Crystal; Case; Theory; Remark; CH4 dissociation barrier starting from the gas-phase molecule at the r2SCAN level [eV]; E_a(CH4* dissociation, r2SCAN) [eV]; CH4 dissociation TS energy (r2SCAN) [eV]
monoclinic Gd2MoO6; (42-1) face; r²SCAN; on (42−1), C next to Gd, H to Gd and O; 0.91; 1.21; 0.91